r2SCAN+U predicts that NpTlCs2Cl6 in Pmmn, no. 59 has a site moments (Np) of 3.68 μB.

r2SCAN+U gives Ta2CeCs2O7 in C2/m, no. 12 a site moments (Ce) of 1.11 μB.

r2SCAN+U gives PdCuF4 in P2_1/c, no. 14 a site moments (Cu) of 0.76 μB and a site moments (Pd) of 0.03 μB.

DFT-r2SCAN gives CoLa2Sr in R3m, no. 160 a site moments (Sr) of 0.04 μB and a site moments (Co) of 0.09 μB.

DFT-r2SCAN predicts that ScNi3Ge2 in P6/mmm has a site moments (Sc) of 0.08 μB and a site moments (Ni) of 0.28 μB.

r2SCAN+rVV10 predicts that GdNaCs2P2 in Ibam, no. 72 has a site moments (Gd) of 7.02 μB and a site moments (P) of -0.06 μB.

r2SCAN+rVV10 gives C16H20CoN14 in P-1, no. 2 a site moments (Co) of 2.52 μB.

r2SCAN+U gives Am3FeO6 in Cmc2_1, no. 36 a site moments (Fe) of -3.66 μB.

DFT-r2SCAN predicts that RhCoFe2N in P4/mmm, no. 123 has a site moments (Fe) of 2.81 μB, a site moments (Co) of 1.58 μB, a site moments (Rh) of 1.01 μB and a site moments (N) of 0.06 μB.

DFT-r2SCAN predicts that Co2CaAsP in I4mm, no. 107 has a site moments (Co) of 0.77 μB.

DFT-r2SCAN gives RhNi2Fe in I-4m2, no. 119 a site moments (Fe) of 3.19 μB and a site moments (Rh) of 0.75 μB.

r2SCAN+U+rVV10 gives Cu2AsF6 in C2/c a site moments (Cu) of 0.42 μB.